holmium chromium silicide HoCr₂Si₂ (space group I4/mmm); r2SCAN meta-GGA; conventional cell volume (Z = 2): 167.2 Å³
Ge₂Cd₂SeTe₃ (space group P3m1); r2SCAN+rVV10; conventional cell volume: 260.9 Å³; number of atoms in the cell: 8
cadmium zinc selenide Cd₂ZnSe₃ (space group Cc); vdW-DF2; conventional cell volume (24 atoms): 717.0 Å³
vanadium nitride VN (space group Fm3̄m); DFT-LDA; conventional cell volume (8 atoms): 66.28 Å³
PbSi₅C₃Ge₃ (space group Cm); r2SCAN meta-GGA; conventional cell volume: 389.2 Å³; number of formula units Z: 2
sodium calcium iodide Na₂Ca₃I₈ (space group C2/m); HSE06 hybrid DFT; conventional cell volume (26 atoms): 1108 Å³
Sc₃Ru₂Cu intermetallic (space group P4/mmm); DFT (PBEsol); conventional cell volume (Z = 1): 96.73 Å³
Bi₃GeVMoO₁₂ (space group P1); r2SCAN meta-GGA; conventional cell volume: 241.9 Å³; number of atoms in the cell: 18
potassium silver indium selenide K₂AgIn₃Se₆ (space group C2/c); optB88-vdW; conventional cell volume: 2947 Å³; number of atoms in the cell: 96
PtZnSn (space group Pnma); r2SCAN meta-GGA; conventional cell volume (Z = 4): 236.3 Å³
CsCdTlF4 (space group I4mm); PET-MAD-S 1.6 (machine-learned potential); conventional cell volume: 282.0 Å³; number of formula units Z: 2
Ti4Sb2N (space group Pbam); r2SCAN meta-GGA; conventional cell volume: 236.3 Å³; number of atoms in the cell: 14
copper tungsten oxide CuWO₄ (space group P2₁); r2SCAN meta-GGA; conventional cell volume (Z = 2): 136.3 Å³; volume per atom: 11.36 Å³
C₁₆H₁₂CdN₂O₈ (space group P2/c); r2SCAN+rVV10; conventional cell volume (78 atoms): 817.4 Å³
calcium silver phosphide CaAgP (space group P6₃/mmc); PET-MAD-S 1.6 (machine-learned potential); conventional cell volume: 125.0 Å³; number of atoms in the cell: 6; volume per atom: 20.84 Å³
C7H4AgNO5 (space group P21/c); r2SCAN+rVV10; conventional cell volume (72 atoms): 723.6 Å³
Co₃InAl₂ intermetallic (space group P4/mmm); r2SCAN-L; conventional cell volume: 75.21 Å³; number of formula units Z: 1
tungsten rhenium boride W₂Re₅B₄ (space group R3̄m); DFT (PBE); conventional cell volume (hexagonal axes, 33 atoms): 401.3 Å³
CaZrP₂O₈ (space group C2/m); MACE-MPA-0 (machine-learned potential); conventional cell volume: 332.3 Å³; number of formula units Z: 2; volume per atom: 13.84 Å³
NbS₂Cl₂ (space group C2/m); LAK; conventional cell volume: 456.4 Å³; number of formula units Z: 4
Bi2Se3S (space group Cm); SevenNet-0+D3(BJ) (machine-learned potential); conventional cell volume: 613.0 Å³; number of formula units Z: 4
Co3Ta4Se12 (space group P-1); r2SCAN+rVV10; conventional cell volume (19 atoms): 401.7 Å³; volume per atom: 21.14 Å³
MgGa2GeN4 (space group Pmn21); r2SCAN meta-GGA; conventional cell volume (Z = 2): 184.6 Å³
TaVNi₄ intermetallic (space group Pmmn); r2SCAN meta-GGA; conventional cell volume: 145.3 Å³; number of atoms in the cell: 12; volume per atom: 12.11 Å³
yttrium scandium zirconium nitride YSc₂Zr₂N₅ (space group C2/m); r2SCAN meta-GGA; conventional cell volume: 245.2 Å³; number of formula units Z: 2
Nb₂Ru₇Co intermetallic (space group P3m1); PET-OMat-S (machine-learned potential); conventional cell volume: 143.8 Å³; number of formula units Z: 1
zirconium tin platinum sulfide Zr₂SnPtS₈ (space group C2/m); rev-vdW-DF2; conventional cell volume (Z = 2): 534.2 Å³
PbZrO2Se (space group P4/mmm); MACE-MPA-0 (machine-learned potential); conventional cell volume: 98.78 Å³; number of formula units Z: 1
copper iron chloride CuFeCl₆ (space group P2/m); r2SCAN+U; conventional cell volume: 381.1 Å³; number of atoms in the cell: 16
CuAuSn intermetallic (space group I4/mmm); MS-PBEl; conventional cell volume: 213.5 Å³; number of formula units Z: 4; volume per atom: 17.79 Å³
yttrium thorium arsenide YThAs₂ (space group I4₁/amd); r2SCAN+rVV10; conventional cell volume: 412.8 Å³; number of formula units Z: 4
chalcopyrite ZnGeSb₂ (space group I4̄2d); HSE06+D3; conventional cell volume (16 atoms): 436.5 Å³